According to r2SCAN+rVV10 with HSE06 band edges, Te vacancy in BaP4Te2 (space group Pnma) (site 4c at 0.44 0.25 0.44, in the growth that favours it most) has a defect formation energy with E_F halfway between the VBM and CBM of 0.71 eV.